Simulation summary

[PET-OMAD-S (machine-learned potential)] SnSi3O8 (Cmmm, #65): unit cell volume = 213.0 Å³, number of formula units Z = 2, volume per atom = 8.873 Å³
[GGA-PBEsol] HfNi4Hg (F-43m, #216): unit cell volume = 312.5 Å³, number of atoms in the cell = 24